Simulation summary

According to r2SCAN, monoclinic VFe$_2$Se$_4$ (C2/m) has an elastic tensor component C$_{46}$ of 15.3 GPa.
According to r2SCAN, monoclinic MoV$_4$S$_8$ (Cm) has a maximum local moment m$_{max}$ of 1.80 μB, a volume magnetization μ$_{0M}$ of 0.00 T and an absolute spin polarisation at the Fermi level of 0.00 %.
According to r2SCAN, rhombohedral TiAuS$_2$ (R-3m) has a V$_{zz}$(Ti) of -3.42 ×10²¹ V/m², a η of the EFG at Ti of 0.00, an unsigned quadrupole coupling constant (QCC) of Ti of 20.4 MHz, a maximum titanium nuclear quadrupole resonance (NQR) frequency of 4.38 MHz, a V$_{zz}$(S) of 6.78 ×10²¹ V/m² and a η of the EFG at S of 0.00.
At the Meep, on r2SCAN with the gap of HSE06 level, tetragonal GaNi$_2$Hf$_2$As (I-42d) shows an extinction ratio of the wire-grid polariser at a wavelength of 365 nm of 56.7 dB and a WGP transmittance at 365 nm of 59 %.
According to r2SCAN+rVV10, monoclinic C$_6$H$_{12}$F$_6$O$_8$S$_4$Sr (C2/c) has an energy above the convex hull of 265 meV atom⁻¹, a crystal binding energy relative to isolated atoms of 4.20 eV atom⁻¹ and a mass density of 2.19 g/cm3.
At the r2SCAN level, tetragonal Ru$_2$FeTi$_3$ (P4/mmm) shows a d ln μ/d ln V of the magnetic moment μ of 4.48 and a bulk modulus B of 201 GPa.
According to r2SCAN, orthorhombic In$_4$NiPr (Cmcm) has a transport spin polarisation P$_t$ (negative for minority spin) of 0.00 %, a smallest principal value of the plasma frequency tensor of 3.10 eV, a free-carrier plasma frequency along the direction where it is highest of 4.74 eV, a ρλ figure of merit of 20.1 10⁻¹⁶ Ω m², a (ρλ)_min (best transport axis) of 15.6 10⁻¹⁶ Ω m² and a ρλ figure of merit along the least favorable axis of 31.5 10⁻¹⁶ Ω m².
According to r2SCAN+rVV10, monoclinic C$_6$H$_5$N$_3$O (P2$_1$/c) has an energy above the convex hull of 166 meV atom⁻¹, a crystal binding energy relative to isolated atoms of 5.19 eV atom⁻¹ and a mass density of 1.57 g/cm3.
According to r2SCAN, triclinic CuSrF$_6$ (P-1) has a minimum copper–fluorine bond distance d$_{min}$ of 1.78 Å and a minimum strontium–fluorine bond distance d$_{min}$ of 2.60 Å.
At the r2SCAN level, orthorhombic InO$_2$H (Pmn2$_1$) shows a specific heat capacity at constant volume c$_V$ (T = 298 K) of 0.418 kJ/(kg K).
According to r2SCAN+rVV10, monoclinic InZn$_2$RbBr$_6$ (C2/c) has an energy above the convex hull of 37 meV atom⁻¹, a crystal binding energy relative to isolated atoms of 2.71 eV atom⁻¹ and a mass density of 4.14 g/cm3.
According to r2SCAN, trigonal IrMgAgF$_6$ (P-31c) (temp. 600 K) has a frequency below which phonons contribute 50% of κ$_L$ of 44 cm⁻¹ and a frequency below which phonons contribute 90% of κ$_L$ of 163 cm⁻¹.